Computed values

- monoclinic Nb-V-Mo compound Nb8V2Mo(100) [C2/m, monoclinic], 7.5 Å slab: MACE-MPA-0 (machine-learned potential) surface energy 2.27 J/m2
- Ta4NbW [P4/mmm], (110) surface, 4.6 Å film: PBEsol surface energy 2.72 J/m2
- rhombohedral Cs3Rb2CuSb2 (cesium rubidium copper antimonide) [R-3m, rhombohedral], (10-10) slab, 9.0 Å slab: mBEEF (remark: doubtful: it includes the strain energy of another functional's geometry) surface energy 0.28 J/m2
- monoclinic CoAs2 (cobalt arsenide) [P21/c, monoclinic], (100) slab, non-spin-polarized: r2SCAN surface energy 1.10 J/m2
- CeNiAl4 [Cmcm], (100) surface, ending in CeNiAl4 over CeNiAl4: r2SCAN surface energy 1.44 J/m2
- cubic La3ScO (lanthanum scandium oxide) [Pm-3m, cubic], (111) slab: r2SCAN+rVV10 surface energy 1.17 J/m2
- Hf3C2O [C2/m], (20-3) surface: r2SCAN+rVV10 surface energy 2.28 J/m2
- tetragonal BeAl2GeAs4(103) [I-42m, tetragonal]: r2SCAN surface energy 0.99 J/m2
- zinc-blende CdTe(100): r2SCAN surface energy 0.35 J/m2
- triclinic Ta-Ni compound Ta3Ni7(21-3) [P-1, triclinic], non-spin-polarized: r2SCAN+rVV10 surface energy 3.01 J/m2
- monoclinic Y5Mo2O12 (yttrium molybdenum oxide) [C2/m, monoclinic], (310) slab: r2SCAN surface energy 1.47 J/m2
- trigonal ZnHfN2 (zinc hafnium nitride) [P3m1, trigonal], (11-20) slab, 8.1 Å slab: HSE06 surface energy 1.68 J/m2
- monoclinic Ba8Ni6N7 (barium nickel nitride) [C2/c, monoclinic], (010) slab, terminated by 2 Ba over 2 N: r2SCAN surface energy 0.66 J/m2
- cubic KNa2P (potassium sodium phosphide) [Fm-3m, cubic], (110) slab, 10.1 Å slab: PBEsol surface energy 0.38 J/m2
- tetragonal Rb2PdH4 (rubidium palladium hydride) [P42/mnm, tetragonal], (201) slab, terminated by H over half a layer of Rb, H and Pd: r2SCAN surface energy 0.19 J/m2
- tetragonal AlAs (aluminum arsenide) [P42/mnm, tetragonal], (201) slab: r2SCAN surface energy 0.75 J/m2
- triclinic Ag3AuF12 (silver gold fluoride) [P-1, triclinic], (1-10) slab, terminated by F over F and F: r2SCAN surface energy 0.25 J/m2
- IrB [P-6m2], (11-21) surface: r2SCAN surface energy 1.93 J/m2
- tetragonal CaPbTe2 (calcium lead telluride) [P4/mmm, tetragonal], (001) slab: r2SCAN+rVV10 surface energy 0.40 J/m2
- Ba3AuO4 [Pmma], (100) surface: r2SCAN (remark: may be polar) surface energy 0.52 J/m2
- hexagonal Hg7Si12O24(0001) [P6/mmm, hexagonal]: r2SCAN surface energy 0.04 J/m2
- orthorhombic ordered CrSeI0.5Br0.5(110) [Imm2, orthorhombic]: r2SCAN+rVV10 surface energy 0.37 J/m2
- tetragonal Mo2MnB2 (molybdenum manganese boride) [P4/mbm, tetragonal], (100) slab: r2SCAN+rVV10 surface energy 3.53 J/m2
- monoclinic ordered In0.2Ga0.4Al0.4Sb(010) [Cm, monoclinic], 6.6 Å slab: PET-OMAD-S (machine-learned potential) surface energy 0.53 J/m2
- tetragonal Pt-Ga-Sn compound Pt7Ga2Sn(100) [I4/mmm, tetragonal], 4.0 Å slab: PBEsol surface energy 1.75 J/m2
- orthorhombic RuIr2ZnGa2Ge2(103) [Pnna, orthorhombic]: r2SCAN surface energy 1.47 J/m2
- cubic NiAlSi (nickel aluminum silicide) [F-43m, cubic], (100) slab, non-spin-polarized: r2SCAN surface energy 2.13 J/m2
- cubic Fe4AlGeO8(201) [P213, cubic]: r2SCAN (remark: may be polar) surface energy 1.40 J/m2
- RbCu3Se2 [R-3m], (10-11) surface: r2SCAN+rVV10 (remark: perhaps lowered by a distortion) surface energy 0.21 J/m2
- dzharkenite (FeSe2), (100) slab, terminated by Se over Fe: r2SCAN surface energy 0.93 J/m2
- half-Heusler NbCoSb(210): r2SCAN+rVV10 surface energy 1.61 J/m2
- monoclinic Co-Pt compound Co8Pt3(001) [C2/m, monoclinic]: r2SCAN surface energy 2.06 J/m2